Computed values

Y5BSe4 (I4/m) by PBEsol → unit cell volume 446.9 Å³, number of formula units Z 2